Calculated properties

Compound  Space group  Method  Result
La2Ag7Al3  P2/m  r2SCAN  unscreened plasma energy of free electrons 4.23 eV; least unscreened plasma energy over polarisations 3.75 eV; lowest plasmon 10.82 eV; plasmonic quality −ε1/ε2 at 633 nm 0.44; sunlight absorbed by an opaque piece 37 %; daylight through a 10 nm film 35 %
Nb6Ru5Pt  C2/m  r2SCAN  unscreened plasma energy of free electrons 3.72 eV; least unscreened plasma energy over polarisations 3.10 eV; lowest plasmon 11.85 eV; sunlight absorbed by an opaque piece 37 %; daylight through a 10 nm film 11 %; width of hyperbolic range 0.00 eV
Ir2La3Zn9  Immm  r2SCAN  unscreened plasma energy of free electrons 3.04 eV; least unscreened plasma energy over polarisations 2.61 eV; lowest plasmon 13.18 eV; plasmonic quality −ε1/ε2 at 633 nm 0.26; sunlight absorbed by an opaque piece 38 %; daylight through a 10 nm film 27 %
Ga5La3O14Ta  P321  r2SCAN  unscreened plasma energy of free electrons 1.22 eV; least unscreened plasma energy over polarisations 0.22 eV; lowest plasmon 1.27 eV; width of clear window above plasmon 0.00 eV; sunlight absorbed by an opaque piece 86 %; daylight through a 10 nm film 95 %
Ga2Sr3Zn9  Immm  r2SCAN  unscreened plasma energy of free electrons 4.42 eV; least unscreened plasma energy over polarisations 3.93 eV; lowest plasmon 11.77 eV; plasmonic quality −ε1/ε2 at 633 nm 0.51; sunlight absorbed by an opaque piece 30 %; daylight through a 10 nm film 21 %
Au4MnTi  P4/mmm  r2SCAN  unscreened plasma energy of free electrons 4.06 eV; least unscreened plasma energy over polarisations 3.86 eV; lowest plasmon 10.90 eV; sunlight absorbed by an opaque piece 47 %; daylight through a 10 nm film 28 %; width of hyperbolic range 0.00 eV
Au2Si4Y3Zn2  Immm  r2SCAN  unscreened plasma energy of free electrons 4.02 eV; least unscreened plasma energy over polarisations 3.77 eV; lowest plasmon 15.28 eV; sunlight absorbed by an opaque piece 48 %; daylight through a 10 nm film 27 %; width of hyperbolic range 0.00 eV
GaIr2Y2  Immm  r2SCAN  unscreened plasma energy of free electrons 3.61 eV; least unscreened plasma energy over polarisations 2.54 eV; lowest plasmon 12.86 eV; plasmonic quality −ε1/ε2 at 633 nm 0.03; sunlight absorbed by an opaque piece 46 %; daylight through a 10 nm film 39 %
La4Ni2Zn3  C2/m  r2SCAN  unscreened plasma energy of free electrons 2.78 eV; least unscreened plasma energy over polarisations 2.65 eV; lowest plasmon 11.89 eV; plasmonic quality −ε1/ε2 at 633 nm 0.24; sunlight absorbed by an opaque piece 37 %; daylight through a 10 nm film 23 %
Au2Bi4Pd  C2/m  r2SCAN+rVV10  unscreened plasma energy of free electrons 6.25 eV; least unscreened plasma energy over polarisations 4.86 eV; lowest plasmon 10.61 eV; plasmonic quality −ε1/ε2 at 633 nm 1.2; sunlight absorbed by an opaque piece 23 %; daylight through a 10 nm film 24 %
Ru2AlSi  P4/mmm  r2SCAN  unscreened plasma energy of free electrons 6.65 eV; least unscreened plasma energy over polarisations 6.39 eV; lowest plasmon 1.73 eV; width of clear window above plasmon 0.00 eV; sunlight absorbed by an opaque piece 43 %; daylight through a 10 nm film 51 %
CuSbYb  P63/mmc  r2SCAN  unscreened plasma energy of free electrons 2.02 eV; least unscreened plasma energy over polarisations 1.02 eV; lowest plasmon 13.60 eV; sunlight absorbed by an opaque piece 56 %; daylight through a 10 nm film 19 %; width of hyperbolic range 0.00 eV